LaNi3CuAl [P-6m2, #187] | r²SCAN | mean Bader charge (La): 1.42 e | mean Bader charge (Ni): -0.85 e | mean Bader charge (Cu): -0.29 e | mean Bader charge (Al): 1.44 e
TaCo5 [P-62m], on the lattice of TaCu5 | GGA-PBEsol | net magnetic moment: 0.8 μB per atom
RbPt2Se3 [R-3m, #166] | r2SCAN+rVV10 | bulk over shear modulus: 1.99 | longitudinal sound speed: 2.73 km/s | transverse sound speed: 1.50 km/s | mean sound speed: 1.67 km/s | Debye temperature: 167 K | minimum lattice thermal conductivity: 0.36 W/(m K)
ordered Sn0.25Si0.75 [Cmcm, #63], (100) plane strained biaxially by -0.75% | GFN1-xTB (tight binding) | volume: 24 Å³ per atom
Ra3MgNb2O9 [P-3m1, #164] | r²SCAN | energy above hull: 0.0 meV/atom | cohesive energy: 6.09 eV/atom | density: 7.98 g/cm³ | formation energy with spin-orbit coupling: -3.116 eV/atom
orthorhombic Cu3Sn(001)/orthorhombic TiSi(001) | r2SCAN+rVV10 | work of separation: 2.29 J/m² | shortest distance across: 2.20 Å | contact potential: 0.558 eV
Hf2CoCu [P4/mmm] | r²SCAN | calculated band gap: 0.0 eV
C12H12CuN10O6 [P-1, #2] | r2SCAN+rVV10 | field gradient Vzz (Cu): -11.0 ×10²¹ V/m² | field gradient's asymmetry (Cu): 0.22 | quadrupole coupling size (Cu): 58.7 MHz | highest NQR line (Cu): 29.6 MHz
Ca3LaTe4 [I4/mmm, #139] | r2SCAN+rVV10 | mean Bader charge (Ca): 1.45 e | mean Bader charge (La): 1.60 e | mean Bader charge (Te): -1.48 e
Cs2Cu2NpTe4 [C2/m, #12] | r2SCAN+rVV10 | net magnetic moment: 0.0 μB per atom
indium(III) telluride (In2Te3) [Cc, #9] | r²SCAN (remark: signs depend on the cell's orientation) | second-harmonic coefficient (d33): -257 pm/V | second-harmonic coefficient (d11): -75.4 pm/V | second-harmonic coefficient (d31): 53.8 pm/V | second-harmonic coefficient (d12): -27.3 pm/V | second-harmonic coefficient (d13): -22.4 pm/V | second-harmonic coefficient (d32): 22.2 pm/V
CuCoO3 [R-3, #148], T/K = 600 | r2SCAN+U | frequency below which heat is carried (50%): 109 cm-1 | frequency below which heat is carried (90%): 232 cm-1